Q: What does r²SCAN with HSE06 band edges give for an O vacancy in BaCa2MgO8Si2 (space group P-3) (6g (0.12, 0.35, 0.68), in the defect's most favourable growth limit) (remark: further charges may be stable)?
A: The midgap formation energy is 1.42 eV.

Task: estimate the r²SCAN+rVV10 result for Sb4Sn3 (space group P-43m).
Answer: band-gap shift per unit pressure -91.0 meV/GPa, calculated volume deformation potential of the band gap aV 3.15 eV, calculated slope of the minimum direct gap vs. ln(V/V0) 2.30 eV and bulk modulus 34.6 GPa

Task: estimate the B3PW91 result for monoclinic gallium oxide ((100) in-plane biaxial strain of +2.4%).
Answer: calculated band gap Eg 4.24 eV
Experimentally, unstrained Ga2O3 (C2/m) has a band gap of 4.8 eV (approximate).

Q: What does r²SCAN give for Na3O7ScSi2 (space group Pnma)?
A: The electron density-of-states effective mass is 0.59 m₀, the conduction-band effective DOS at room temperature is 1.1e+19 per cm³, the energy separation between the two lowest conduction bands is 0.60 eV, the effective mass of holes is 2.2 m₀, the density of states effective mass of holes is 3.1 m₀ and the Nv at room temperature is 1.3e+20 per cm³.

Task: estimate the r²SCAN result for the ordered InP0.5As0.5 (100) surface (space group Pmn21) (8.5 Å thick).
Answer: surface IP 5.28 eV

Q: What does GLLB-SC give for defect chalcopyrite zinc thiogallate (r2SCAN-optimized structure)?
A: The calculated band gap Eg is 3.98 eV.

Task: estimate the r²SCAN result for Fe2O5Sr3 (space group Immm).
Answer: lowest zone-centre optical mode frequency 83 cm-1

Task: estimate the r²SCAN+rVV10 result for C4H4N2NiO10V4 (space group Cmcm).
Answer: electric field gradient Vzz at Ni -5.73 ×10²¹ V/m², (Vxx − Vyy)/Vzz at the Ni site 0.06, magnitude of CQ(Ni) 22.4 MHz, position of the highest-frequency peak in the nickel NQR spectrum 11.2 MHz, electric field gradient Vzz at V 6.17 ×10²¹ V/m² and (Vxx − Vyy)/Vzz at the V site 0.33